Computed values

tetragonal PZT 50/50 (Pb₂ZrTiO₆) (space group P4/mmm)
functional: DFT (PBEsol)
cell volume V: 130.9 Å³
number of atoms in the cell: 10

tetragonal cesium strontium antimonide CsSrSb (space group P4/nmm)
functional: HSE06+D3
cell volume V: 268.5 Å³
number of atoms in the cell: 6
volume per atom: 44.75 Å³

hexagonal Sc₂AgSiN₄ (space group P-6m2)
functional: DFT (PBEsol)
cell volume V: 97.82 Å³
number of atoms in the cell: 8
volume per atom: 12.23 Å³

4H-Ag (space group P63/mmc)
functional: SCC-DFTB (tight binding)
cell volume V (4 atoms): 77.11 Å³